Calculated properties

| Compound | Symmetry | Theory | Remark | Result | measured |
|---|---|---|---|---|---|
| tetragonal Hf3Rh2Cu | P4/mmm, #123 | DFT (r2SCAN) | - | occupation n_5d per Hf atom 3.0; mean energy of the filled hafnium 5d states measured from the Fermi level -2.90 eV; occupation n_4d per Rh atom 8.3; mean energy of the filled rhodium 4d states measured from the Fermi level -3.42 eV; occupation n_3d per Cu atom 9.6; mean energy of the filled copper 3d states measured from the Fermi level -3.48 eV | - |
| orthorhombic manganese (Mn) | Cmcm, #63 | DFT (r2SCAN) | metallic, and in good metals electrons carry most of the heat | bulk/shear modulus ratio 1.49; longitudinal sound velocity v_L 4.66 km s⁻¹; shear sound velocity 2.78 km s⁻¹; average sound velocity 3.07 km s⁻¹; Debye characteristic temperature 374 K; minimum lattice thermal conductivity κ_min 0.95 W/mK | Mn (A12, I-43m): transverse speed of sound 3.28 km/s; Mn (I-43m): Debye temperature 400 K (calorimetric, heat capacity Debye fit); Mn (α, I-43m): longitudinal speed of sound 5560 m/s (293 K) |
| trigonal CaMn(PO4)2 | P-3, #147 | r2SCAN+U | - | average manganese spin moment with its induced spin polarisation included 3 μ_B | - |
| tetragonal Sr2La2CuTi3O12 | P4/mmm, #123 | DFT (r2SCAN) | - | ΔH_f -3.24 eV/atom | - |
| orthorhombic LaYCu4 | Immm, #71 | DFT (r2SCAN) | - | principal component of the electric field gradient at the lanthanum site -2.02 ×10²¹ V/m²; η_Q(La) 0.02; magnitude of e²qQ/h at the La site 10.1 MHz; frequency of the uppermost La NQR line 2.16 MHz; principal component of the electric field gradient at the yttrium site -1.14 ×10²¹ V/m²; η_Q(Y) 0.67 | - |
| CuSi2P3 | Cmc21 | HSE06+D3 | - | V/N 17.3 Å³ per atom | - |
| Ba2Ag(PO4)2 | C2/m | r2SCAN shifted to the HSE06 gap | - | zero-frequency electronic refractive index 1.82; high-frequency dielectric constant ε_∞ 3.30; RI at 589 nm 2.22; optical birefringence (λ → ∞) 0.357; 589 nm birefringence 1.224; photon energy at which the direct absorption coefficient reaches 1 μm⁻¹ 2.29 eV | - |
| trigonal HfZrSnC | P-3m1, #164 | DFT (r2SCAN) | - | DOS at the Fermi level 0.39 per eV per atom | - |
| tetragonal Y3MgRh2 | P4/mmm, #123 | DFT (r2SCAN) | - | principal component of the electric field gradient at the magnesium site 0.53 ×10²¹ V/m²; η_Q(Mg) 0.00; magnitude of e²qQ/h at the Mg site 2.54 MHz; frequency of the uppermost Mg NQR line 0.763 MHz; principal component of the electric field gradient at the rhodium site -1.43 ×10²¹ V/m²; η_Q(Rh) 0.00 | - |
| V2FeGe | P21/m | DFT (r2SCAN) | - | average volume of vanadium atoms by Bader partitioning 10.8 Å³; average volume of iron atoms by Bader partitioning 13.2 Å³; average volume of germanium atoms by Bader partitioning 17.2 Å³ | - |
| triclinic Zr7C2N5 | P-1, #2 | SCAN+rVV10 | - | density of states within about 0.4 eV of the Fermi energy 0.285 states/eV per atom | - |
| Ca4Ag2Au | R-3m | DFT (r2SCAN) | - | unscreened free-electron (Drude) plasma energy 3.62 eV; lowest principal unscreened plasma frequency 3.45 eV; energy of the lowest plasmon mode 5.09 eV; plasmonic figure of merit −ε′/ε″ at 633 nm 1.8; solar absorptance of an opaque sample 30 %; luminous transmittance of a 10 nm thick film 60 % | - |